Simulation summary

Calculations on TiWRe in Cmcm with r2SCAN+rVV10 yield a density of 15.18 g/cm³, a decomposition energy (negative if stable) of -18 meV atom⁻¹, a cohesive energy E_c of 7.46 eV atom⁻¹ and a total DOS at the Fermi energy of 0.39 per eV per atom.
Calculations on C45H27EuO6 in P1 with r2SCAN+rVV10 yield a density of 1.68 g/cm³.
Calculations on Cu24RhTi3Mo4Se32 in I-42m with r2SCAN yield a density of 5.50 g/cm³, a decomposition energy (negative if stable) of 23 meV atom⁻¹, a cohesive energy E_c of 3.85 eV atom⁻¹ and a total DOS at the Fermi energy of 0.23 per eV per atom.
Calculations on CuPtGe2O7 in C2/m with r2SCAN+U yield a density of 7.78 g/cm³.
With r2SCAN, we obtain for Co7Ir in Fm-3m a density of 10.91 g/cm³, a cohesive energy E_c of 5.01 eV atom⁻¹ and a total DOS at the Fermi energy of 0.68 per eV per atom.
Calculations on Zr6AlGe in C2 with r2SCAN yield a density of 6.24 g/cm³, a decomposition energy (negative if stable) of 59 meV atom⁻¹, a cohesive energy E_c of 5.60 eV atom⁻¹ and a total DOS at the Fermi energy of 1.06 per eV per atom.
As measured, KAuCl4 (monoclinic, P21/c) has a density of 3.75 g/cm³. With r2SCAN, we obtain for KAuCl4 in C2/c a density of 3.756 g/cm³, an average nearest-neighbor distance of 2.470 Å, a cell parameter a of 12.21 Å, a lattice constant b of 5.696 Å, a unit-cell parameter c of 9.807 Å and a conventional-cell β of 101.6 deg.
With r2SCAN+rVV10, we obtain for ZnTiSb2O6 in R3 a density of 5.01 g/cm³, a decomposition energy (negative if stable) of 56 meV atom⁻¹ and a cohesive energy E_c of 4.95 eV atom⁻¹.
Calculations on ZnTeSeO5 in Cc with r2SCAN+rVV10 yield a density of 5.40 g/cm³, a decomposition energy (negative if stable) of 49 meV atom⁻¹ and a cohesive energy E_c of 3.76 eV atom⁻¹.
Calculations on Na3AuCo4O8 in Imm2 with HSE06 yield a density of 6.481 g/cm³, an average nearest-neighbor distance of 1.977 Å, a cell parameter a of 2.875 Å, a lattice constant b of 22.54 Å, a unit-cell parameter c of 4.978 Å and a mean Au–neighbor distance (2 nearest neighbors) of 2.032 Å.
With r2SCAN, we obtain for Al3S4 in C2/m a density of 2.819 g/cm³, an average nearest-neighbor distance of 2.393 Å, a cell parameter a of 11.75 Å, a lattice constant b of 3.491 Å, a unit-cell parameter c of 6.095 Å and a conventional-cell β of 99.89 deg.
With r2SCAN+rVV10, we obtain for Ca4ZrN4 in P-1 a density of 3.37 g/cm³, a decomposition energy (negative if stable) of 2 meV atom⁻¹ and a cohesive energy E_c of 5.15 eV atom⁻¹.
Calculations on Ga2IrO5 in C2/c with r2SCAN yield a density of 8.56 g/cm³, a decomposition energy (negative if stable) of 38 meV atom⁻¹, a cohesive energy E_c of 5.00 eV atom⁻¹ and a total DOS at the Fermi energy of 0.21 per eV per atom.
Calculations on LaRhGa4Ge2 in P4/mmm with r2SCAN yield a density of 7.28 g/cm³, a decomposition energy (negative if stable) of 23 meV atom⁻¹, a cohesive energy E_c of 4.11 eV atom⁻¹ and a total DOS at the Fermi energy of 0.29 per eV per atom.
Calculations on non-crystalline Ge30Sb21Se26S23 with r2SCAN+rVV10 (remark: a learned potential made the glass) yield a density of 4.54 g/cm³.
When Mn3TeO6 (Mg3TeO6 type, R-3) is measured, the density is 5.31 g/cm³ (X-ray density). Calculations on Mn3TeO6 in R3 with r2SCAN+U yield a density of 5.52 g/cm³.